When ZrMnO₄ in P2₁/c is calculated with DFT-r2SCAN, the mean Zr-site bond distance (CN = 6) is 2.086 angstrom.
When ordered ZrS₁.₅Se₀.₅ in Pm is calculated with r2SCAN+D3(BJ), the mean Zr-site bond distance (CN = 6) is 2.616 angstrom.